Calculated properties

a learned potential, harmonic, on a structure that the potential relaxed and DFT didn't run on monoclinic yttrium palladium ruthenium oxide (YPdRuO6) in P21/m, #11 finished: first phononic band gap edge ratio from a machine-learned interatomic potential (upper/lower, 1 when there is no gap) = 1.24, vibrational zero-point energy calculated with a machine learning force field = 69.5 meV atom⁻¹, vibrational entropy at 298 K from a machine-learning potential = 168.3 J/(mol K)
a learned potential, harmonic, on a structure that the potential relaxed and DFT didn't run on rhombohedral Na9Li3Fe6P8O32 in R3, #146 finished: first phononic band gap edge ratio from a machine-learned interatomic potential (upper/lower, 1 when there is no gap) = 1.15, vibrational zero-point energy calculated with a machine learning force field = 80.6 meV atom⁻¹, vibrational entropy at 298 K from a machine-learning potential = 1137 J/(mol K)
PET-OMat, harmonic, on a structure that the potential relaxed and DFT didn't run on orthorhombic gallium ruthenium oxide (Ga2RuO6) in Pbcn, #60 finished: first phononic band gap edge ratio from a machine-learned interatomic potential (upper/lower, 1 when there is no gap) = 1, vibrational zero-point energy calculated with a machine learning force field = 67.2 meV atom⁻¹, vibrational entropy at 298 K from a machine-learning potential = 160.2 J/(mol K)
a learned potential, harmonic, on a structure that the potential relaxed and DFT didn't run on orthorhombic ErHf2Sn intermetallic in Cmcm, #63 finished: first phononic band gap edge ratio from a machine-learned interatomic potential (upper/lower, 1 when there is no gap) = 1, vibrational zero-point energy calculated with a machine learning force field = 20.9 meV atom⁻¹, vibrational entropy at 298 K from a machine-learning potential = 167.2 J/(mol K)
PET-MAD, harmonic, on a structure that the potential relaxed and DFT didn't run on trigonal palladium tin germanide (PdSnGe) in P3m1, #156 finished: first phononic band gap edge ratio from a machine-learned interatomic potential (upper/lower, 1 when there is no gap) = 1, vibrational zero-point energy calculated with a machine learning force field = 26.6 meV atom⁻¹, vibrational entropy at 298 K from a machine-learning potential = 112.8 J/(mol K)
PET-MAD, harmonic, on a structure that the potential relaxed and DFT didn't run on trigonal AlTiNS2 in P-3m1, #164 finished: first phononic band gap edge ratio from a machine-learned interatomic potential (upper/lower, 1 when there is no gap) = 1, vibrational zero-point energy calculated with a machine learning force field = 62.6 meV atom⁻¹, vibrational entropy at 298 K from a machine-learning potential = 97.5 J/(mol K)
PET-OMat, harmonic, on a structure that the potential relaxed and DFT didn't run on monoclinic AgCu2SbO4 in Pm, #6 finished: first phononic band gap edge ratio from a machine-learned interatomic potential (upper/lower, 1 when there is no gap) = 1.03, vibrational zero-point energy calculated with a machine learning force field = 55.2 meV atom⁻¹, vibrational entropy at 298 K from a machine-learning potential = 205.6 J/(mol K)
a learned potential, harmonic, on a structure that the potential relaxed and DFT didn't run on orthorhombic cadmium zinc oxide (CdZn2O3) in Cmc21, #36 finished: first phononic band gap edge ratio from a machine-learned interatomic potential (upper/lower, 1 when there is no gap) = 1.33, vibrational zero-point energy calculated with a machine learning force field = 57.7 meV atom⁻¹, vibrational entropy at 298 K from a machine-learning potential = 139.8 J/(mol K)
a learned potential, harmonic, on a structure that the potential relaxed and DFT didn't run on cubic Ti3Co5 intermetallic in Im-3m, #229 finished: first phononic band gap edge ratio from a machine-learned interatomic potential (upper/lower, 1 when there is no gap) = 1, vibrational zero-point energy calculated with a machine learning force field = 34.8 meV atom⁻¹, vibrational entropy at 298 K from a machine-learning potential = 244.0 J/(mol K)
a learned potential, harmonic, on a structure that the potential relaxed and DFT didn't run on trigonal BaTi15C12O6 in P-31m, #162, element: Ba finished: first phononic band gap edge ratio from a machine-learned interatomic potential (upper/lower, 1 when there is no gap) = 1, vibrational zero-point energy calculated with a machine learning force field = 80.3 meV atom⁻¹, vibrational entropy at 298 K from a machine-learning potential = 469 J/(mol K), centroid of the Ba partial VDOS from a machine-learned force field (MLFF) = 94 cm⁻¹, one-dimensional root-mean-square displacement of barium at 298 K (MLIP) = 0.092 Å
PET-MAD, harmonic, on a structure that the potential relaxed and DFT didn't run on tetragonal lanthanum magnesium telluride (La2Mg2Te5) in P-4m2, #115 finished: first phononic band gap edge ratio from a machine-learned interatomic potential (upper/lower, 1 when there is no gap) = 1.58, vibrational zero-point energy calculated with a machine learning force field = 22.4 meV atom⁻¹, vibrational entropy at 298 K from a machine-learning potential = 388.8 J/(mol K)
a learned potential, harmonic, on a structure that the potential relaxed and DFT didn't run on orthorhombic lithium gallium aluminum oxide (LiGaAl2O5) in Ima2, #46 finished: first phononic band gap edge ratio from a machine-learned interatomic potential (upper/lower, 1 when there is no gap) = 1.04, vibrational zero-point energy calculated with a machine learning force field = 84.2 meV atom⁻¹, vibrational entropy at 298 K from a machine-learning potential = 129.6 J/(mol K)